Computed values

Formula	Symmetry	Case	Functional	Result
wollastonite-type CaGeO3	-	-	DFT (r2SCAN)	single-crystal elastic constant C24 0.9 GPa; single-crystal elastic constant C25 1.6 GPa; single-crystal elastic constant C26 -0.2 GPa; single-crystal elastic constant C34 0.9 GPa; single-crystal elastic constant C35 11.9 GPa; single-crystal elastic constant C36 1.1 GPa
trigonal BaGaSnH	P3m1	electrons	HSE06+SOC	max. power factor/τ (T = 300 K) 17 ×10¹⁰ W/(m K² s); max. power factor/τ (T = 600 K) 49 ×10¹⁰ W/(m K² s); max. power factor/τ (T = 900 K) 88 ×10¹⁰ W/(m K² s)
hexagonal Ti3Pd2PtIn3	P-62m	uniaxial [0001] strain of +3.6%	DFT-PBEsol	magnetic moment per atom 0.12 Bohr magnetons per atom
CsTl3Cl6	P21/c	-	r2SCAN+rVV10	normalized first moment of the occupied Cl 3p projected density of states about the VBM -1.64 eV
Tl2IBr	P4/mmm	-	r2SCAN+rVV10	absolute value of the nuclear quadrupole coupling constant of bromine 0.619 MHz; frequency of the uppermost Br NQR line 0.310 MHz
orthorhombic LaAg2Bi2	Cmcm	-	r2SCAN+rVV10	average Bader charge of La 1.47 e; average Bader charge of Ag -0.14 e; average Bader charge of Bi -0.59 e
monoclinic In31Bi29O	Cm	-	DFT (r2SCAN)	ρ_calc 8.38 g/cm^3; E_hull (compound itself excluded from the hull) 78 meV/atom; atomization energy per atom 2.41 eV atom⁻¹; total density of states (TDOS) at EF 0.24 per eV per atom
hexagonal ScTaN2	P63/mmc	-	DFT (r2SCAN)	formation energy -1.85 eV atom⁻¹